Simulation summary

Ge1 Ni1 Ru3 Si2 Zr2 (Amm2)
functional: DFT-HSE06
unit cell volume: 268.9 Å³
number of atoms in the cell: 18

Na1 Sc1 Te2 (P63/mmc)
functional: DFT-PBEsol
volume of the conventional unit cell (Z = 2): 227.7 Å³

Au1 Pd14 Zr1 (P4/mmm)
functional: DFT-r2SCAN
unit cell volume (16 atoms): 245.8 Å³
volume per atom: 15.36 Å³

kyawthuite (BiSbO4) (C2/c)
functional: r2SCAN0
cell volume: 308.4 Å³
number of atoms in the cell: 24

Se1 Ti1 (Pnma)
functional: PET-OMat-S (machine-learned potential)
unit cell volume: 140.7 Å³
number of formula units Z: 4

La5 N4 Sb1 (C2/m)
functional: PET-OMat-S (machine-learned potential)
volume of the conventional unit cell: 455.3 Å³
number of atoms in the cell: 20

AlGa3N4 (P1)
functional: MACE-MPA-0 (machine-learned potential)
cell volume (8 atoms): 91.53 Å³
volume per atom: 11.44 Å³

Ru1 Si1 V1 (F-43m)
functional: rSCAN
volume of the unit cell: 183.6 Å³
number of formula units Z: 4

Eu2STe (P4/mmm)
functional: CHGNet 0.3.0 (machine-learned potential)
volume of the conventional unit cell: 123.6 Å³
number of atoms in the cell: 4

MgTiO3 (Pm-3m)
functional: rigid-ion Morse (force field)
unit cell volume (Z = 1): 55.34 Å³
volume per atom: 11.07 Å³

Mg3ZnO4 (C2/c)
functional: DFT (LDA)
unit-cell volume: 294.3 Å³
number of formula units Z: 4

Ba1 Ca1 O6 Ti2 (Amm2)
functional: PET-MAD-S 1.6 (machine-learned potential)
volume of the unit cell: 244.6 Å³
number of atoms in the cell: 20

Cd2 S5 Se1 Zn4 (P1)
functional: PET-MAD-S 1.6 (machine-learned potential)
unit cell volume: 262.1 Å³
number of atoms in the cell: 12

Mo1 O3 Zn1 (R3c)
functional: CHGNet 0.3.0 (machine-learned potential)
unit cell volume (hexagonal axes): 346.4 Å³
number of formula units Z: 6
volume per atom: 11.55 Å³

hexagonal La2O3 (P-3m1)
functional: DFT-r2SCAN
conventional cell volume: 82.05 Å³
number of formula units Z: 1

Ca2Pt2Ge (C2/c)
functional: DFT-r2SCAN
unit-cell volume: 420.6 Å³
number of formula units Z: 4

Bi9 Cs1 Te6 Y12 (P-31m)
functional: r2SCAN+rVV10
cell volume: 1030 Å³
number of atoms in the cell: 28
volume per atom: 36.79 Å³

C2 Mo1 Sc1 (P63/mmc)
functional: DFT-r2SCAN
cell volume V (Z = 4): 177.1 Å³

Cd1 Cu2 O3 (P3m1)
functional: RPBE
unit-cell volume (Z = 1): 83.16 Å³
volume per atom: 13.86 Å³

RbInAsH (P3m1)
functional: WC
volume of the unit cell (4 atoms): 102.3 Å³

B4 Mn1 (P63/mmc)
functional: DFT-r2SCAN
conventional cell volume: 71.70 Å³
number of formula units Z: 2
volume per atom: 7.170 Å³

Co1 Pd1 Si1 (Pm)
functional: SevenNet-0 (machine-learned potential)
unit-cell volume: 153.3 Å³
number of atoms in the cell: 12

As4 Sr3 (Fdd2)
functional: DFT-PBEsol
unit cell volume: 1555 Å³
number of atoms in the cell: 56

layered LiCoO2 (R-3m)
functional: DFT-PBE
unit-cell volume (hexagonal axes): 99.74 Å³
number of atoms in the cell: 12

HBr (Fm-3m)
functional: r2SCAN+D3(BJ)
unit cell volume: 113.3 Å³
number of formula units Z: 4

ZnTe (F-43m)
functional: DFT-PBE
volume of the conventional unit cell (Z = 4): 237.8 Å³

As3 Sb1 (R-3m)
functional: DFT-PBE
unit cell volume (hexagonal axes): 609.3 Å³
number of atoms in the cell: 24

S2 Zr1 (R-3m)
functional: vdW-DF2
volume of the conventional unit cell (hexagonal axes, Z = 3): 227.5 Å³

Bi1 Cu1 Ge1 Se1 (R3m)
functional: DFT-r2SCAN
unit-cell volume (hexagonal axes): 309.2 Å³
number of atoms in the cell: 12

Cs3 F8 Mo1 (I-42m)
functional: r2SCAN+U+rVV10
cell volume: 445.2 Å³
number of atoms in the cell: 24

GaB3P2Sb2 (Amm2)
functional: DFT-PBEsol
unit cell volume: 263.5 Å³
number of formula units Z: 2
volume per atom: 16.47 Å³

Heusler Co2MnGa (Fm-3m)
functional: DFT-r2SCAN
volume of the conventional unit cell: 183.3 Å³
number of atoms in the cell: 16